Simulation summary

Task: estimate the r²SCAN result for In2WTi5 (I4/mmm, #139).
Answer: largest magnetic moment from the spin density integrated over an atomic sphere 1.08 μB

Q: What does r²SCAN+rVV10 give for Sn3NpLi2Se6 (C2/m, #12)?
A: The largest magnetic moment from the spin density integrated over an atomic sphere is 3.15 μB.

Q: What does r²SCAN give for Pd13Cr3 (Amm2, #38)?
A: The largest magnetic moment from the spin density integrated over an atomic sphere is 3.26 μB.

Q: What does r²SCAN+U+rVV10 give for MnNbOF5·4H2O (P21, #4)?
A: The largest magnetic moment from the spin density integrated over an atomic sphere is 4.22 μB and the energy difference E_non-AM − EAM between the most stable non-altermagnetic and altermagnetic orders is -1.1 meV per magnetic atom.

Q: What does r²SCAN give for CoNa3O2 (P42/mnm, #136)?
A: The largest magnetic moment from the spin density integrated over an atomic sphere is 1.68 μB and the energy difference E_non-AM − EAM between the most stable non-altermagnetic and altermagnetic orders is -36 meV per magnetic atom.

Q: What does r²SCAN+U give for BaCu2As2O8 (P-1, #2)?
A: The largest magnetic moment from the spin density integrated over an atomic sphere is 0.70 μB.

Task: estimate the r²SCAN+U result for TaZrCrO6 (P42nm, #102).
Answer: largest magnetic moment from the spin density integrated over an atomic sphere 2.45 μB and energy difference E_non-AM − EAM between the most stable non-altermagnetic and altermagnetic orders -0.9 meV per magnetic atom

Task: estimate the r²SCAN result for urusovite (CuAlO5As).
Answer: largest magnetic moment from the spin density integrated over an atomic sphere 0.70 μB and energy difference E_non-AM − EAM between the most stable non-altermagnetic and altermagnetic orders -21 meV per magnetic atom

Task: estimate the r²SCAN result for PdNi2CoSc4 (R-3m, #166).
Answer: largest magnetic moment from the spin density integrated over an atomic sphere 1.39 μB

Task: estimate the r²SCAN+U result for VBeF4 (Cmcm, #63).
Answer: largest magnetic moment from the spin density integrated over an atomic sphere 2.26 μB and energy difference E_non-AM − EAM between the most stable non-altermagnetic and altermagnetic orders -0.5 meV per magnetic atom

Q: What does r²SCAN give for Rh3Cr2 (I4/mmm, #139)?
A: The largest magnetic moment from the spin density integrated over an atomic sphere is 2.74 μB.

Q: What does r²SCAN give for FeMn3 (P21/m, #11)?
A: The largest magnetic moment from the spin density integrated over an atomic sphere is 3.48 μB.